- α-LaB3O6: DFT-r2SCAN ε(0) 8.9